hexagonal As2 Be1 La2 Te1 (P-6m2) was studied in SevenNet-l3i5 (machine-learned potential), where its volume of the unit cell (Z = 1) equals 202.4 Å³.
Within HSE06 hybrid DFT, AgMg2InSe4 (Cm) is found to have a unit cell volume (16 atoms) of 436.6 Å³.
tetragonal Al1 B1 O4 Sr1 (I-4) was studied in r2SCAN meta-GGA, where its unit cell volume equals 170.7 Å³ and its number of atoms in the cell equals 14.
trigonal antimony triiodide was studied in DFT (PBEsol), where its cell volume (hexagonal axes, Z = 6) equals 988.8 Å³.
Cd3Se2Te (P3m1) was studied in DFT (PBEsol), where its unit cell volume (Z = 1) equals 179.3 Å³.
Ba6Sb2AsN (P21/c) was studied in r2SCAN+rVV10, where its conventional cell volume (20 atoms) equals 765.0 Å³.
tetragonal Cu2 Ni1 Pt1 (P4/mmm) was studied in MACE-MPA-0 (machine-learned potential), where its cell volume V (4 atoms) equals 50.81 Å³.
Within r2SCAN meta-GGA, tetragonal As2 Cr1 Ni1 Sr1 (I-4m2) is found to have a unit cell volume of 196.2 Å³ and a number of formula units Z of 2.
tetragonal O12 Sr1 Tl2 V4 (P4/mmm) was studied in r2SCAN+rVV10, where its unit cell volume equals 336.7 Å³ and its number of atoms in the cell equals 19.
Within SevenNet-l3i5 (machine-learned potential), rhombohedral As1 Li2 Nb1 O6 (R-3) is found to have a volume of the unit cell (hexagonal axes) of 300.2 Å³ and a number of atoms in the cell of 30.
Within r2SCAN meta-GGA, orthorhombic Al3 Ir2 Ni1 Ti2 Zr1 (Amm2) is found to have a conventional cell volume (Z = 2) of 277.6 Å³.
Within r2SCAN meta-GGA, trigonal Bi2 Cd1 K2 Sn1 (P3m1) is found to have a unit cell volume (Z = 1) of 243.0 Å³.
Within r2SCAN meta-GGA, hexagonal B4 Mo1 V1 (P6/mmm) is found to have a unit cell volume (6 atoms) of 49.41 Å³ and a volume per atom of 8.235 Å³.
Within DFT (PBE), rhombohedral Pt1 S8 Ti3 (R-3m) is found to have a unit cell volume (hexagonal axes, Z = 3) of 714.9 Å³ and a volume per atom of 19.86 Å³.
orthorhombic Mo2 N3 V1 (Amm2) was studied in r2SCAN meta-GGA, where its cell volume (Z = 2) equals 114.8 Å³ and its volume per atom equals 9.568 Å³.
orthorhombic In1 Te3 Y4 (Cmmm) was studied in r2SCAN+rVV10, where its volume of the conventional unit cell equals 471.5 Å³ and its number of formula units Z equals 2.
monoclinic Co1 Fe2 Na2 O5 (P21) was studied in r2SCAN meta-GGA, where its unit cell volume equals 259.2 Å³ and its number of atoms in the cell equals 20.
Within vdW-DF2, Y2ZnAlC (P4/mmm) is found to have a cell volume (Z = 1) of 102.0 Å³.
Within r2SCAN meta-GGA, monoclinic O8 Pb1 Sr1 Zr3 (Cm) is found to have a cell volume V of 406.5 Å³ and a number of formula units Z of 2.
Within DFT (PBEsol), Hg2Mg4S3Se3 (P3m1) is found to have a conventional cell volume of 302.9 Å³ and a number of atoms in the cell of 12.
Within DFT (PBE), Cd2AsCl (P3m1) is found to have a unit cell volume (4 atoms) of 124.8 Å³.
Within DFT (PBEsol), orthorhombic Cs4 Hf1 In4 P8 Si1 (I222) is found to have a cell volume V (36 atoms) of 1042 Å³.
rhombohedral Cd4 Se1 Te3 (R3m) was studied in Stillinger-Weber (force field), where its unit cell volume (hexagonal axes) equals 775.8 Å³, its number of formula units Z equals 3 and its volume per atom equals 32.32 Å³.
Within r2SCAN meta-GGA, Hf2Ti2CN (Pm) is found to have a volume of the unit cell of 85.63 Å³ and a number of formula units Z of 1.